* Ce₂Si₇ (Cmmm, No. 65): DFT (r2SCAN) cell volume V (18 atoms) 310.9 Å³, volume per atom 17.27 Å³
* SnCs₂Br₃Cl₃ (Fmm2, No. 42): PET-OMat-S (machine-learned potential) cell volume V 1344 Å³, number of formula units Z 4
* Mg2Cu (Fddd): DFT (LDA) volume of the conventional unit cell 808.3 Å³, number of formula units Z 16
* SrLi₂Na₂P₂ (R-3m, No. 166): r2SCAN+D3(BJ)-ATM cell volume (hexagonal axes) 428.8 Å³, number of formula units Z 3, volume per atom 20.42 Å³
* C₁₄H₈Te₂ (P2₁/c, No. 14): HSE06+D3(BJ) cell volume V 603.3 Å³, number of atoms in the cell 48, volume per atom 12.57 Å³
* Zr₇HfSi₈ (Cm, No. 8): DFT (PBEsol) unit cell volume (32 atoms) 551.3 Å³, volume per atom 17.23 Å³
* thorium hexaboride (Pm-3m, No. 221): DFT (r2SCAN) cell volume 69.37 Å³, number of formula units Z 1
* GaCoRuTa (F-43m, No. 216): DFT (r2SCAN) unit cell volume (Z = 4) 222.7 Å³
* Al₂GaIn₃N₆ (Cm, No. 8): DFT (PBEsol) cell volume 310.7 Å³, number of formula units Z 2
* Ni₃LaSi₂ (Imma, No. 74): DFT (PBE) unit-cell volume 356.2 Å³, number of atoms in the cell 24
* Al₃Y₂Sc₃N₈ (Cm, No. 8): MACE-MPA-0 (machine-learned potential) volume of the conventional unit cell 369.7 Å³, number of formula units Z 2, volume per atom 11.55 Å³
* Sc2BiSb (P-6m2): DFT (PBEsol) volume of the conventional unit cell (16 atoms) 410.1 Å³
* ZnLi₂GeS₂Se₂ (Fmm2, No. 42): SevenNet-l3i5 (machine-learned potential) volume of the conventional unit cell (Z = 4) 704.6 Å³
* PtPdIr₂Ca₄N₄ (Fmmm, No. 69): DFT (PBEsol) conventional cell volume (48 atoms) 784.9 Å³
* C₁₂H₁₄N₄O₅ (P-1, No. 2): r2SCAN+rVV10 cell volume 637.0 Å³, number of formula units Z 2
* GaHf11N12 (P-3m1): DFT (r2SCAN) cell volume V 289.9 Å³, number of formula units Z 1
* CaPb₄P₃O₁₃H (P3, No. 143): DFT (r2SCAN) cell volume V 611.6 Å³, number of atoms in the cell 44
* Sc₂YGe₆SbTe₁₂ (C2/m, No. 12): DFT (r2SCAN) unit cell volume 1342 Å³, number of formula units Z 2
* Ag₃Mg₂Ba (Cmcm, No. 63): DFT (r2SCAN) cell volume 601.7 Å³, number of formula units Z 4
* Al₄NiTi (Amm2, No. 38): MEAM (force field) volume of the conventional unit cell 180.2 Å³, number of atoms in the cell 12, volume per atom 15.01 Å³
* In₂Cd₃O₆ (R3m, No. 160): r2SCAN+D3(BJ)-ATM volume of the conventional unit cell (hexagonal axes, 33 atoms) 490.7 Å³, volume per atom 14.87 Å³
* Ni₂₀Nb₃B₆ (Fm-3m, No. 225): DFT (PBE) unit cell volume (116 atoms) 1187 Å³
* InIr₂Ca₂ (Immm, No. 71): DFT (r2SCAN) volume of the unit cell (10 atoms) 221.0 Å³
* PdLaAs (F-43m, No. 216): PET-OMat-S (machine-learned potential) cell volume V 292.0 Å³, number of formula units Z 4, volume per atom 24.33 Å³
* InSnAu₂Sb (P3m1, No. 156): SG4 unit cell volume (Z = 1) 118.1 Å³
* cubic perovskite potassium nickel trifluoride: HSE06+D3 unit-cell volume 63.70 Å³, number of formula units Z 1, volume per atom 12.74 Å³
* indium(I) iodide (Cmcm, No. 63): PET-OMATPES (a learned potential that was trained on r2SCAN), at its own relaxed structure and not DFT's cell volume (8 atoms) 304.3 Å³, volume per atom 38.04 Å³
* Ag₃Zn₃Pt₂La₄ (Fmm2, No. 42): PET-OMAD-S (machine-learned potential) (remark: doubtful: it relaxed to a cell whose proportions differ from the given one's by over 8%) volume of the conventional unit cell (48 atoms) 1065 Å³, volume per atom 22.18 Å³
* Hg₃Zn₂STe₄ (Cm, No. 8): hybrid DFT (HSE06) cell volume 612.8 Å³, number of formula units Z 2
* spinel magnesium orthogermanate: PET-MAD-S 1.6+D3(BJ) (machine-learned potential) cell volume (Z = 8) 555.0 Å³, volume per atom 9.911 Å³
* Cu₃Ta₂ (I4/mmm, No. 139): PET-OMat-S (machine-learned potential) unit cell volume (10 atoms) 144.1 Å³
* SnP₂ (Pa-3, No. 205): PET-OMAD-S (machine-learned potential) unit cell volume (12 atoms) 249.9 Å³